First-principles data

CeKSiS4 in P21/m, (011) surface plane, terminated by KS over S, from the bulk band edges
functional: r²SCAN+rVV10
surface electron affinity: 3.22 eV

CdMg7Ca24O32 in Fmmm
functional: r²SCAN0
volume: 12.7 Å³/atom